Simulation summary

InLaPt2Al2 (space group P-3m1) was studied in PBEsol, where its unit-cell volume equals 118.1 Å³ and its number of formula units Z equals 1.
Within PBEsol, InGa4P3Sb2 (space group Imm2) is found to have a conventional cell volume (20 atoms) of 485.5 Å³ and a volume per atom of 24.28 Å³.
WReS3Se (space group P3m1) was studied in HSE06+D3(BJ), where its conventional cell volume (Z = 1) equals 101.9 Å³.
Hg2GeSiAs4 (space group I-4) was studied in r²SCAN+rVV10, where its unit-cell volume equals 390.4 Å³ and its number of formula units Z equals 2.
LiZnN (space group F-43m) was studied in MACE-MPA-0 (machine-learned potential), where its unit cell volume (12 atoms) equals 118.1 Å³.
Within r2SCAN, Zr2AgCd (space group P4/mmm) is found to have a unit cell volume (4 atoms) of 83.20 Å³ and a volume per atom of 20.80 Å³.
elpasolite Rb2NaYF6 (space group Fm-3m) was studied in r2SCAN, where its unit cell volume equals 689.2 Å³ and its number of formula units Z equals 4.
L12 ZrRh3 was studied in r²SCAN+rVV10, where its volume of the unit cell equals 60.08 Å³ and its number of atoms in the cell equals 4.
Sc2ZrGaC (space group P4/mmm) was studied in PBEsol, where its unit-cell volume equals 87.06 Å³, its number of atoms in the cell equals 5 and its volume per atom equals 17.41 Å³.
Within PBEsol, Ca6SnSiO2 (space group P4/mmm) is found to have a unit cell volume of 210.5 Å³ and a number of formula units Z of 1.
Within PBEsol, ScGeNO2 (space group Imma) is found to have a unit-cell volume of 200.3 Å³ and a number of atoms in the cell of 20.
Li3CuCl4 (space group R3m) was studied in HSE06, where its cell volume V (hexagonal axes) equals 490.8 Å³ and its number of atoms in the cell equals 24.
Within r2SCAN, Hf2Ti2N3 (space group C2/m) is found to have a unit-cell volume of 168.0 Å³ and a number of atoms in the cell of 14.
Within r2SCAN, ScHfN2 (space group R-3m) is found to have a volume of the conventional unit cell (hexagonal axes) of 137.6 Å³ and a number of atoms in the cell of 12.
LuYO4 (space group Cm) was studied in PBEsol, where its volume of the unit cell (12 atoms) equals 147.6 Å³.
Sr2PdGa3 (space group Fmmm) was studied in PET-OMat-S (machine-learned potential), where its unit cell volume (Z = 8) equals 1263 Å³ and its volume per atom equals 26.32 Å³.
Fe2CoNi5 (space group P4/mmm) was studied in PET-OMat-S (machine-learned potential), where its unit cell volume equals 87.95 Å³, its number of atoms in the cell equals 8 and its volume per atom equals 10.99 Å³.
Within SevenNet-l3i5 (machine-learned potential), Ga2AlSb3 (space group I-4m2) is found to have a cell volume of 357.0 Å³, a number of atoms in the cell of 12 and a volume per atom of 29.75 Å³.
Within r2SCAN, Sr2Mg(BO3)2 (space group C2/m) is found to have a cell volume V of 248.8 Å³ and a number of formula units Z of 2.
CoCuGa3 (space group P3m1) was studied in PBE, where its volume of the unit cell (5 atoms) equals 72.96 Å³.
Within PBE, Ba4Zn2BiSb3 (space group Cm) is found to have a unit-cell volume (20 atoms) of 745.6 Å³.
La2SeH4 (space group R-3m) was studied in vdW-DF-C09, where its unit-cell volume (hexagonal axes, 21 atoms) equals 314.2 Å³.
Within r²SCANh, alpha-Ca3N2 is found to have a cell volume V (Z = 16) of 1481 Å³.
Ca5SiSb2 (space group Pnma) was studied in r²SCAN+rVV10, where its unit cell volume equals 957.4 Å³ and its number of formula units Z equals 4.